DFT results

| Formula | Symmetry | Theory | Hull distance [meV atom⁻¹] | Cohesive energy E_c [eV per atom] | Density [g/cm³] |
|---|---|---|---|---|---|
| trigonal ScCdKBr6 | P-31c | r²SCAN+rVV10 | 25 | 3.35 | 3.81 |